DFT results

Compound & Space group & Functional & Néel temperature from linear-response theory [K] \\
\hline
RbMnFeF6 & No. 47 & r2SCAN linear response, Monte Carlo & 401 \\
CuFe2S3 & No. 9 & r2SCAN linear response, Monte Carlo & 1027 \\